Task: estimate the r2SCAN result for Mo2C [Pbcn, orthorhombic].
Answer: elastic compliance constant s11 at T = 0 K 3.20 1/TPa, elastic compliance constant s22 at T = 0 K 2.67 1/TPa, elastic compliance constant s33 at T = 0 K 2.67 1/TPa, elastic compliance constant s12 at T = 0 K -1.07 1/TPa, elastic compliance constant s13 at T = 0 K -1.11 1/TPa and elastic compliance constant s23 at T = 0 K -0.44 1/TPa

Task: estimate the r2SCAN result for Ba5Nb4O15 [P-3m1].
Answer: elastic compliance sum S11 + S12 at 0 K 3.84 1/TPa, elastic compliance constant s13 at T = 0 K -1.42 1/TPa and elastic compliance constant s33 at T = 0 K 6.46 1/TPa